Within r2SCAN, the 119Sn Mössbauer effect in tetragonal Ba2YPd4Sn3 (P-4m2, No. 115) is found to have an average isomer shift relative to CaSnO3 or SnO2 of 1.82 mm/s.
Within r2SCAN, the 119Sn Mössbauer spectrum of CoSn2 (C2/m) is found to have an average isomer shift relative to CaSnO3 or SnO2 of 2.12 mm/s.
Within r2SCAN, the 119Sn Mössbauer effect in tetragonal LaZnSn2 (P4/nmm, No. 129) is found to have an average isomer shift relative to CaSnO3 or SnO2 of 2.17 mm/s.
Within r2SCAN, the 119Sn Mössbauer effect in tetragonal BeCdSn2P4 (I-4, No. 82) is found to have an average isomer shift relative to CaSnO3 or SnO2 of 1.64 mm/s.